r2SCAN gives Mg₂Ni₂Ti [P4/mmm, No. 123] a magnetic moment of 0.00 μB/formula unit. LDA (VWN) gives AlFe₂Mn [F4̄3m, No. 216] (remark: not the ground state) a total magnetic moment per formula unit of 6.87 μB.